Crystal	Symmetry	Functional	Result
Ga<sub>2</sub>Zr<sub>3</sub>	#127	HSE06	unit cell volume 198.9 Å³; number of formula units Z 2
CaNbO<sub>6</sub>V	#1	PBEsol	unit cell volume (Z = 1) 115.6 Å³
Ba<sub>6</sub>Bi<sub>3</sub>RbSrTe<sub>3</sub>	#146	r2SCAN+rVV10	unit cell volume (hexagonal axes, Z = 3) 1733 Å³
Al<sub>3</sub>As<sub>6</sub>In<sub>4</sub>P	#160	MACE-MPA-0 (machine-learned potential)	unit cell volume (hexagonal axes, 42 atoms) 1105 Å³
Ti	#166	r2SCAN-L	unit cell volume (hexagonal axes) 155.9 Å³; number of atoms in the cell 9; volume per atom 17.32 Å³
La3FeO6	Cmc21	HSE06	unit cell volume 631.6 Å³; number of atoms in the cell 40; volume per atom 15.79 Å³
AuCd<sub>5</sub>Ga<sub>4</sub>	#166	PBEsol	unit cell volume (hexagonal axes, 30 atoms) 581.9 Å³
Br<sub>6</sub>MgSn	#149	r²SCAN	unit cell volume 226.4 Å³; number of atoms in the cell 8; volume per atom 28.30 Å³
AsAu<sub>8</sub>Cs<sub>2</sub>P<sub>3</sub>Rb<sub>2</sub>	#21	PET-OMAD-S (machine-learned potential)	unit cell volume 1008 Å³; number of formula units Z 2
O<sub>9</sub>Sc<sub>2</sub>Sr<sub>3</sub>Zr	#164	r²SCAN	unit cell volume (Z = 1) 211.0 Å³; volume per atom 14.07 Å³
LaPdBi	F-43m	r2SCAN+rVV10	unit cell volume (12 atoms) 326.9 Å³
Ca<sub>2</sub>KP<sub>2</sub>Rb	#129	r2SCAN+rVV10	unit cell volume 379.0 Å³; number of formula units Z 2